Calculated properties

| formula | space group | case | theory | remark | formation enthalpy [eV] |
|---|---|---|---|---|---|
| SrCu2Al3 | Cmcm | neutral Cu_Al center (8-fold site), 24-atom cell, from the pure elements | r²SCAN+D3(BJ)-ATM+SOC | doubtful: it includes the strain energy of another functional's geometry | 0.56 |
| Y2MgGe2 | P4/mbm | neutral Vac_Ge center, Ge-rich | r2SCAN meta-GGA | - | 2.56 |
| IrCo6Pt | Pmmm | neutral Vac_Pt center, 32-atom cell, from the pure elements | GGA-PBEsol | - | 1.93 |
| Mo9NiSi6 | C2 | neutral Vac_Mo center (6-fold site), 32-atom cell, from the pure elements | MACE-MPA-0 (machine-learned potential) | - | 1.69 |
| MgGa2SiN4 | I-42m | neutral Vac_Mg center, Mg-rich | r2SCAN meta-GGA | - | 6.57 |
| TaOCl2Br | C2/m | neutral Br vacancy, 30-atom cell, from the pure elements | rVV10 | - | 2.67 |
| TaNiGa | F-43m | neutral Ta_Ga center, 24-atom cell, from the pure elements | HSE06 hybrid DFT | doubtful: it includes the strain energy of another functional's geometry | 3.90 |
| Sn2Ge2Si3 | Cm | neutral Vac_Sn center (next to 3 Ge and 1 Sn), 42-atom cell, from the pure elements | r2SCAN meta-GGA | doubtful | 2.07 |
| body-centered tetragonal niobium dioxide | I4_1/a | neutral Vac_Nb center (site 2 of 2), 48-atom cell, O-rich | r2SCAN meta-GGA | - | -5.15 |
| K2CuPbN6O12 | Fmmm | neutral Vac_N center, 44-atom cell, from the pure elements | r2SCAN meta-GGA | doubtful: this method may have relaxed the cell to another structure than the given one | 1.16 |
| ScAlCl6 | R3 | neutral Vac_Cl center (site 2 of 2), 32-atom cell, from the pure elements | rev-vdW-DF2 | - | 4.07 |
| ordered W0.5Mo0.5Se2 | P-6m2 | neutral Mo_i center, 24-atom cell, from the pure elements | rVV10 | - | 4.14 |
| ordered Sn0.25Si0.25Ge0.5 | P1 | neutral Si_Ge center (site 6 of 8), 32-atom cell, from the pure elements | DFT-LDA | doubtful: it includes the strain energy of another functional's geometry | 0.12 |
| RhMn3Te8 | - | neutral Vac_Mn center in a sheet, 36-atom cell, from the pure elements | HSE06 hybrid DFT | doubtful: it includes the strain energy of another functional's geometry | 2.75 |
| Sc6RuBi2 | P-62m | neutral H_i center, 27-atom cell, from the pure elements | optB88-vdW | doubtful: it includes the strain energy of another functional's geometry | -0.79 |
| keatite (SiO2) | P43212 | neutral O vacancy, site 8b at 0.14 0.21 0.15, O-rich | r2SCAN meta-GGA | - | 5.46 |
| ordered TaW0.25Mo0.75 | Pmmm | neutral Vac_Mo center (site 2 of 2), 32-atom cell, from the pure elements | r2SCAN meta-GGA | - | 3.54 |
| Cu2SnCl6 | - | neutral Vac_Cu center in a sheet, 36-atom cell, from the pure elements | PET-OMat-S+D3(BJ) (machine-learned potential) | - | -0.10 |
| α-lithium nitridovanadate | - | neutral N_Li center (next to 4 Li, 4 N and 2 V), 48-atom cell, from the pure elements | mBEEF | doubtful: it includes the strain energy of another functional's geometry | 3.59 |
| Pt3TeS3Se2 | P3m1 | neutral F interstitial, 36-atom cell, from the pure elements | rVV10 | - | -1.28 |
| In2GaAl3Sb6 | Pmm2 | neutral Ga_In center, 48-atom cell, from the pure elements | HSE06 hybrid DFT | - | -0.06 |
| ordered Ge0.4Si0.6 | Imma | neutral Vac_Ge center (next to 2 Ge and 2 Si), 50-atom cell, Ge-rich | r²SCAN+rVV10 | - | 3.45 |
| NpZrC2 | R-3m | neutral Vac_C center, C-rich | r2SCAN meta-GGA | - | 1.16 |
| Hf3CrAl3Ge2 | P31m | neutral Hf_i center, 27-atom cell, from the pure elements | AM05 | doubtful: it includes the strain energy of another functional's geometry | 3.88 |
| KB3H8 (potassium octahydrotriborate) | Cmcm | neutral Vac_K center, 72-atom cell, from the pure elements | PBEsol+D3(BJ) | doubtful: it includes the strain energy of another functional's geometry | 5.30 |
| BaYMn2O5 | P4/nmm | neutral Vac_Y center, Y-rich | r²SCAN+U | - | 8.25 |
| Y8AuGe5 | I-4 | neutral Au-on-Ge antisite (site 1 of 2), 28-atom cell, from the pure elements | BEEF-vdW | doubtful: it includes the strain energy of another functional's geometry | 0.86 |
| BaRuIn3 | Pm-3m | neutral Ru vacancy, 40-atom cell, from the pure elements | GGA-PBEsol | - | 0.20 |
| Nb3Al2N | P4_132 | neutral Vac_Al center, Al-rich | r2SCAN meta-GGA | - | 2.27 |
| ZrMoSi | Pnma | neutral Si vacancy, Si-rich | r2SCAN meta-GGA | - | 4.15 |
| Sr2RuRhGe2 | P-4m2 | neutral Vac_Sr center, 24-atom cell, from the pure elements | GGA-PBEsol | - | 2.06 |
| CaH2O2-II | - | neutral Vac_H center (site 2 of 2), 40-atom cell, from the pure elements | r2SCAN meta-GGA | - | 2.74 |